Computed values

| Compound | Symmetry | Method | Remark | Result |
|---|---|---|---|---|
| Ti12Ir2CuNi | Fm-3 | MACE-MPA-0 (machine-learned potential) | - | conventional cell volume (Z = 4) 981.8 Å³; volume per atom 15.34 Å³ |
| orthorhombic Co4Pd3Ni | Amm2, orthorhombic | PET-OMat-S (machine-learned potential) | - | unit cell volume (16 atoms) 203.1 Å³ |
| tetragonal Cu12InSn2 | I4/m, tetragonal | PET-OMAD-S (machine-learned potential) | - | unit cell volume 398.6 Å³; number of formula units Z 2 |
| trigonal Sn2ZnCd3SSe5 | P3m1, trigonal | PET-OMAD-S (machine-learned potential) | - | cell volume V 342.8 Å³; number of atoms in the cell 12; volume per atom 28.57 Å³ |
| orthorhombic Hf2SnGeO8 | C222, orthorhombic | DFT (r2SCAN) | - | unit-cell volume 312.6 Å³; number of formula units Z 2 |
| KHoS2 | R-3m | DFT-PBEsol | not the ground state | unit cell volume (hexagonal axes, 12 atoms) 298.3 Å³ |
| monoclinic Mn3Fe3Sn2 | Pm, monoclinic | DFT-PBEsol | - | cell volume 105.3 Å³; number of formula units Z 1; volume per atom 13.16 Å³ |
| trigonal MnFe2CoGe2 | P3m1, trigonal | DFT-PBEsol | - | unit cell volume 68.40 Å³; number of formula units Z 1; volume per atom 11.40 Å³ |
| triclinic AgSnF6 | P-1, triclinic | DFT-PBE | - | unit cell volume 131.3 Å³; number of formula units Z 1 |
| Zr4PdPtSi4 | C2/m | PET-OMat-S (machine-learned potential) | - | volume of the unit cell (Z = 2) 342.9 Å³; volume per atom 17.15 Å³ |
| hexagonal Cr4ZnSiC2 | P-6m2, hexagonal | DFT-PBE | - | unit-cell volume (8 atoms) 86.74 Å³; volume per atom 10.84 Å³ |
| PbSiGe2 | Cm | RPBE | - | cell volume 456.4 Å³; number of atoms in the cell 16; volume per atom 28.52 Å³ |
| tetragonal CaPtNiGa2 | I-4m2, tetragonal | HSEsol | - | unit-cell volume (10 atoms) 170.5 Å³ |
| CdTe | Cmc21 | bond-order (force field) | - | cell volume V 272.7 Å³; number of formula units Z 4 |
| orthorhombic PbSn3S4 | Cmmm, orthorhombic | hybrid DFT (HSE06) | - | volume of the conventional unit cell (16 atoms) 401.7 Å³ |
| tetragonal DyIrSi3 | I4mm, tetragonal | DFT-PBEsol | - | cell volume V 167.7 Å³; number of atoms in the cell 10; volume per atom 16.77 Å³ |
| LiAlBr4 | P-4m2 | PET-OMat-S+D3(BJ) (machine-learned potential) | - | unit cell volume (Z = 1) 145.3 Å³ |
| Ag7AsS6 | P213 | DFT-PBE | - | unit cell volume (56 atoms) 1200 Å³ |
| rhombohedral Y3VCo8 | R3m, rhombohedral | DFT (r2SCAN) | - | cell volume (hexagonal axes, Z = 3) 538.6 Å³ |
| Mg2HfZr7Zn2 | I4mm | DFT-PBEsol | - | volume of the conventional unit cell 503.5 Å³; number of formula units Z 2; volume per atom 20.98 Å³ |
| orthorhombic LiMnVO5 | Pmn2_1, orthorhombic | PBE+U | - | conventional cell volume 194.9 Å³; number of atoms in the cell 16; volume per atom 12.18 Å³ |
| tetragonal TaTiC2 | P4/mmm, tetragonal | r2SCAN-L | - | unit cell volume 42.86 Å³; number of atoms in the cell 4 |
| tetragonal Au2AgSb | P4/mmm, tetragonal | DFT-PBEsol | - | cell volume 84.15 Å³; number of formula units Z 1 |
| orthorhombic Ca2PSb2 | Immm, orthorhombic | DFT (r2SCAN) | - | conventional cell volume 262.0 Å³; number of formula units Z 2 |